## amorphous Si51H49 at 1.983 g/cm³
r²SCAN results
remark: a learned potential made the glass
low-frequency dielectric constant: 10.161

## a-Ti22.6Hf6.5Y5.1O65.8
r²SCAN results
remark: a learned potential made the glass
low-frequency dielectric constant: 28.671

## amorphous germanium-arsenic-tellurium-selenium (42 at.% Ge, 7 at.% As, 29 at.% Te and 22 at.% Se)
r²SCAN results
remark: a learned potential made the glass
low-frequency dielectric constant: 21.744

## a-Al15.8B15.4Si10.4O39.7N18.7
r²SCAN results
remark: a learned potential made the glass
low-frequency dielectric constant: 6.146